crystal, theory, remark, vibrational entropy at room temperature [k_B per atom], zero-point vibrational energy [meV per atom]
Si0.56B0.29Al0.15O1.083N0.464 glass, r2SCAN+rVV10, a learned potential made the glass; the cells have voids, 1.48, 112
Ge32Se28Te21S19 glass, r2SCAN+rVV10, a learned potential made the glass, 4.73, 29.9